Calculated properties

Within r2SCAN, rhombohedral GaCo4Ti2Ge [R-3m] is found to have a ρλ along the worst axis of 23.7 ×10⁻¹⁶ Ω m² and a spin polarization of the current of 100 %. Within r2SCAN, ScZnSi [Pnma] is found to have a ρλ along the worst axis of 22.4 ×10⁻¹⁶ Ω m². Within r2SCAN, tetragonal CoSc2La [P4/mmm] is found to have a ρλ along the worst axis of 32.9 ×10⁻¹⁶ Ω m² and a spin polarization of the current of 21 %. monoclinic Au2Ba8S [C2/m] was studied in r2SCAN, where its ρλ along the worst axis equals 97.9 ×10⁻¹⁶ Ω m² and its spin polarization of the current equals -38 %. Within r2SCAN, monoclinic Zn5Au2Ba5 [C2/m] is found to have a ρλ along the worst axis of 34.8 ×10⁻¹⁶ Ω m². tetragonal UY4As5 [I4/m] was studied in r2SCAN, where its ρλ along the worst axis equals 47.1 ×10⁻¹⁶ Ω m² and its spin polarization of the current equals -14 %. tetragonal AlNi4Hf2Si3 [P-4m2] was studied in r2SCAN, where its ρλ along the worst axis equals 12.8 ×10⁻¹⁶ Ω m². Within r2SCAN, monoclinic ZrScCa2As4 [P2/m] is found to have a ρλ along the worst axis of 52.7 ×10⁻¹⁶ Ω m². rhombohedral Pd6Ca2GeB [R-3m] was studied in r2SCAN, where its ρλ along the worst axis equals 24.9 ×10⁻¹⁶ Ω m². rhombohedral Sn2CaP2 [R-3m] was studied in r2SCAN+rVV10, where its ρλ along the worst axis equals 218 ×10⁻¹⁶ Ω m². Within r2SCAN, monoclinic Zn3Mg3Sc2 [Pm] is found to have a ρλ along the worst axis of 29.4 ×10⁻¹⁶ Ω m². Within r2SCAN, rhombohedral Zn17MgSc [R3m] is found to have a ρλ along the worst axis of 19.4 ×10⁻¹⁶ Ω m².